Computed values

LaYGeI2 (space group R3m), sheet, 2 layers
functional: PBE+D3(BJ)
cleavage energy Ecl: 0.24 J m-2

triclinic C3H4O2Se (space group P1, #1)
functional: r2SCAN+D4
volumetric mass density: 2.36 g/cm^3
energy relative to competing phases: 273 meV/atom

tetragonal Ba4Cu3FeO8 (space group P4_2/mmc, #131)
functional: r2SCAN
largest site-resolved magnetic moment: 3.71 μ_B
magnetic polarization J: 0.00 T
FM stabilisation energy against the most favourable competing order: -179 meV per magnetic atom

trigonal Li2C12ICl (space group P3, #143)
functional: r2SCAN
atomic volume: 13.9 Å³/atom

Fr5Pb2F9 (space group R32), start: r²SCAN
functional: G0W0@r2SCAN
minimum direct gap from r²SCAN-based G₀W₀: 5.69 eV
difference between the direct and fundamental band gaps (G0W0 from r2SCAN): 0.00 eV

antiperovskite Sr3SnO
functional: HSE06
magnetic moment per atom: 0.00 μ_B/atom

tetragonal CsNbN2 (space group I-42d, #122)
functional: r2SCAN
magnetic moment per atom: 0.00 μ_B/atom

triclinic InSbTe3 (space group P-1, #2)
functional: LDA
remark: doubtful
density of electronic states g(E) within roughly 0.4 eV on either side of the Fermi level: 0.290 states/eV per atom